First-principles data

compound	symmetry	case	functional	remark	resistivity from phonons at 300 K (in the basal plane) [μΩ cm]	resistivity from phonons at 300 K (along c) [μΩ cm]	electron-phonon coupling constant λ	electrons' mean free path at 300 K [nm]
Ba2NiCuAs2	No. 187	-	DFT (PBEsol)	doubtful	24.50	3083	0.553	8.458
Zr2PdNi3In2	P-4m2	-	r2SCAN meta-GGA	-	67.28	70.46	0.928	1.917
ZrNi2Cu	No. 119	-	r2SCAN meta-GGA	-	7.012	19.36	0.147	18.20
IrAu3	No. 139	-	r2SCAN meta-GGA	-	17.29	22.38	0.267	7.542
Ti3Zn2Si	No. 123	at the lattice parameters of Ti3Zn2Ga	r2SCAN meta-GGA	-	30.21	88.52	0.580	3.101